{"formula": "CuU3N6", "sg": "P2_1/m", "xc": "DFT-r2SCAN", "volume of the unit cell [Å³]": 250.8, "number of atoms in the cell": 20}
{"formula": "Sn", "sg": "I4/mmm", "xc": "DFT-r2SCAN", "cell volume [Å³]": 299.8, "number of atoms in the cell": 8, "volume per atom [Å³]": 37.47}